Simulation summary

| Crystal | Space group | Case | Method | Result | observed |
|---|---|---|---|---|---|
| MnVSiO4 | Pnma, no. 62 | - | r²SCAN+U | G-modulus 64 GPa; Young's modulus E 166 GPa | - |
| AgHg2AlSe4 | I-42m, no. 121 | - | an optimally tuned hybrid (PBE-based) | SR exact-exchange weight from optimal tuning 30.9 %; spread of the WF selected for tuning 3.77 Å² | - |
| Na2TiSnCl8 | P2/m, no. 10 | - | r²SCAN + spin-orbit coupling | valence-band spin splitting 0.00 meV; spin-splitting parameter α of the valence band 0.00 eV Å; magnitude of the conduction-band spin splitting 0.00 meV; linear spin-splitting coefficient of the conduction band 0.00 eV Å | - |
| Bi6Ti3TeO18 | P1, no. 1 | Bi monovacancy (VBi), at (0.28, 0.48, 0.61), Wyckoff 1a | HSE06 | (0/+) thermodynamic transition level above the valence band edge 0.94 eV; donor ionization energy (0/+) 2.80 eV | - |
| TiRuIr2 | P4/mmm, no. 123 | - | r2SCAN | bulk modulus 303 GPa | - |
| Cs4UNp3Se8 | R-3m, no. 166 | - | r²SCAN+rVV10 | size of the spin moment per uranium atom with spin-orbit interaction included 2.46 μ_B; size of the spin moment per neptunium atom with spin-orbit interaction included 3.62 μ_B; total spin moment M_spin with spin–orbit coupling (SOC) 14.49 μB per formula unit | - |
| NiSbBO5 | C2/c, no. 15 | - | r²SCAN+U | Curie–Weiss temperature -7.1 K | - |
| ordered Mg0.5Zn0.5O | P3m1, no. 156 | - | HSE06 | computed bandgap energy 3.54 eV | Mg0.5Zn0.5O (alloy): band gap = 4.5 eV (film, metastable solid solution) |
| Ir5Ga3 | Cmmm | - | r2SCAN | NN Ir–Ga separation 2.51 angstrom; distance between nearest iridium atoms 2.68 angstrom | - |
| MoTeSe | R3m | - | HSE06 | high-frequency dielectric constant 14.1; refractive index 3.76; optical birefringence 1.448; sub-bandgap reflectance 0.336; electronic polarizability 13.4 Å³ per formula unit | - |
| aluminum vanadate | Fd-3m, no. 227 | - | PET-MAD-S 1.6 (machine-learned potential) | frequency of the lowest Γ-point optical mode (negative values denote imaginary frequencies) 156.3 cm⁻¹ | - |
| KAuO | I4/mmm, no. 139 | - | r2SCAN | upper limit of the phonon spectrum 569 cm⁻¹; highest long-wavelength LO phonon frequency ωLO 569 cm⁻¹; first moment of the normalized phonon density of states 214 cm⁻¹; Debye temperature from the first moment of the phonon density of states 411 K; widest gap in the phonon density of states 159 cm⁻¹; zero-point energy 39.8 meV per atom | - |